Computed values

Within r2SCAN+rVV10, NbP2Se6 (P1) is found to have a net moment of 1.00 μB/formula unit.
Within r2SCAN meta-GGA, cubic La1 Ni7 Pt56 (Fm3̄m, #225) is found to have a net moment of 20.36 μB/formula unit.
hexagonal Ce2 Cu9 Mn3 P7 (P6̄, #174) was studied in r2SCAN meta-GGA, where its net moment equals 0.00 μB/formula unit.
Within r2SCAN meta-GGA, tetragonal Ba4 Pt2 Sn1 (I4̄2d, #122) is found to have a net moment of 0.00 μB/formula unit.